Simulation summary

At the DFT-PBEsol level, CaGeCS (space group Pmm2) shows a volume of the unit cell of 77.83 Å³ and a number of atoms in the cell of 4.
According to DFT-r2SCAN, RhAuSn$_{2}$ (space group P-3m1) has a volume of the unit cell (Z = 1) of 82.59 Å³.
At the DFT-r2SCAN level, W$_{3}$FeB$_{3}$ (space group Cmcm) shows a volume of the unit cell (Z = 4) of 289.2 Å³.
According to DFT-r2SCAN, Lu$_{2}$PoO$_{2}$ (space group I4/mmm) has a volume of the unit cell of 187.3 Å³ and a number of formula units Z of 2.
According to DFT-PBEsol, Cr$_{4}$CN$_{3}$ (space group Cmmm) has a volume of the unit cell (Z = 2) of 133.2 Å³.
At the DFT-PBE level, Co$_{3}$NiSn$_{4}$ (space group R3) shows a volume of the unit cell (hexagonal axes) of 382.8 Å³ and a number of atoms in the cell of 24.
According to RPBE, TiBe12 (space group I4/mmm) has a volume of the unit cell (Z = 2) of 228.5 Å³.
According to DFT-PBEsol, PbTiTa$_{2}$Se$_{8}$ (space group Cm) has a volume of the unit cell (24 atoms) of 636.6 Å³.
At the DFT-r2SCAN level, In3Al2N5 (space group P21) shows a volume of the unit cell of 265.0 Å³, a number of atoms in the cell of 20 and a volume per atom of 13.25 Å³.
According to MACE-MPA-0 (machine-learned potential), GeCSi10 (space group Cm) has a volume of the unit cell of 451.1 Å³, a number of formula units Z of 2 and a volume per atom of 18.80 Å³.
At the DFT-PBEsol level, YTiAl$_{4}$ (space group F-43m) shows a volume of the unit cell (24 atoms) of 427.3 Å³ and a volume per atom of 17.80 Å³.
According to PET-OMat-S (machine-learned potential), Ti$_{2}$Pb (space group Cmcm) has a volume of the unit cell (12 atoms) of 232.7 Å³.
According to DFT-r2SCAN, Pt$_{3}$Pd$_{5}$Si$_{8}$ (space group Pm) has a volume of the unit cell (16 atoms) of 238.7 Å³ and a volume per atom of 14.92 Å³.
According to DFT-PBEsol, Zn$_{4}$Te$_{3}$Se (space group P-43m) has a volume of the unit cell of 212.2 Å³ and a number of formula units Z of 1.
According to DFT-HSE06, HfTi$_{3}$Ga$_{4}$Sb$_{4}$ (space group I4mm) has a volume of the unit cell of 471.8 Å³, a number of atoms in the cell of 24 and a volume per atom of 19.66 Å³.
According to DFT-HSE06, VMo6 (space group R-3m) has a volume of the unit cell (hexagonal axes, 21 atoms) of 316.3 Å³.
At the HSE03 level, CaPdGa$_{2}$Ge (space group I4mm) shows a volume of the unit cell of 192.5 Å³, a number of atoms in the cell of 10 and a volume per atom of 19.25 Å³.
At the DFT-r2SCAN level, Sr$_{2}$AlSbO$_{5}$ (space group P4/nmm) shows a volume of the unit cell of 290.5 Å³ and a number of atoms in the cell of 18.
At the DFT (LDA) level, InGa$_{2}$BN$_{4}$ (space group R3m) shows a volume of the unit cell (hexagonal axes) of 259.6 Å³ and a number of atoms in the cell of 24.
According to r2SCAN+U+rVV10, rubidium tetrachloromanganate(II) (space group I4/mmm) has a volume of the unit cell of 404.9 Å³, a number of atoms in the cell of 14 and a volume per atom of 28.92 Å³.
According to MACE-MPA-0 (machine-learned potential), MgPtO$_{3}$ (space group R3c) has a volume of the unit cell (hexagonal axes) of 324.7 Å³, a number of formula units Z of 6 and a volume per atom of 10.82 Å³.
According to DFT-r2SCAN, Hf$_{4}$CN$_{3}$ (space group P4/mmm) has a volume of the unit cell of 94.54 Å³ and a number of atoms in the cell of 8.
According to DFT-r2SCAN, VMn2Ru4Sn (space group P4/mmm) has a volume of the unit cell of 113.8 Å³ and a number of atoms in the cell of 8.
At the DFT-r2SCAN level, TiTa (space group P-3m1) shows a volume of the unit cell (4 atoms) of 71.44 Å³.
According to HISS+SOC, Hg$_{4}$Zn$_{3}$Se$_{2}$Te$_{5}$ (space group R3m) has a volume of the unit cell (hexagonal axes) of 1264 Å³ and a number of atoms in the cell of 42.
At the DFT-PBEsol level, MgGaScO$_{4}$ (space group Imma) shows a volume of the unit cell (Z = 4) of 313.0 Å³.
According to r2SCAN+rVV10, Fe$_{5}$Sn (space group P4/mmm) has a volume of the unit cell (6 atoms) of 79.24 Å³.
At the DFT-PBEsol level, Li$_{3}$Ti$_{2}$Ir$_{3}$B (space group R3m) shows a volume of the unit cell (hexagonal axes, Z = 3) of 340.1 Å³ and a volume per atom of 12.60 Å³.
At the DFT-PBEsol level, Sc$_{2}$TiP$_{3}$ (space group P-3m1) shows a volume of the unit cell of 101.7 Å³, a number of atoms in the cell of 6 and a volume per atom of 16.95 Å³.
According to SevenNet-0 (machine-learned potential), L12 Pd$_{3}$Fe (space group Pm-3m) has a volume of the unit cell of 59.27 Å³ and a number of atoms in the cell of 4.
At the PBE+D3(BJ) level, Ga$_{8}$TeSe$_{7}$ (space group P3m1) shows a volume of the unit cell (16 atoms) of 402.8 Å³.
At the DFT-r2SCAN level, In$_{4}$GaAsSb$_{4}$ (space group R-3m) shows a volume of the unit cell (hexagonal axes, 30 atoms) of 787.3 Å³.